r2SCAN+rVV10 run on CuAu-ordered InGaSb2 (P-4m2) finished: average volume per atom = 31.6 A^3/atom
HSE06 run on potassium trifluorostannate(II) (R3c) finished: calculated band gap = 5.07 eV
r2SCAN run on CuAg2SbTe4 (I-42m) finished: theoretical density = 6.04 g/cm³, decomposition energy (negative if stable) = 43 meV per atom, cohesive energy of the solid = 2.71 eV/atom, N(EF) = 0.33 per eV per atom
r2SCAN run on double perovskite OsInSr2O6 finished: theoretical density = 7.28 g/cm³, decomposition energy (negative if stable) = -38 meV per atom, cohesive energy of the solid = 5.35 eV/atom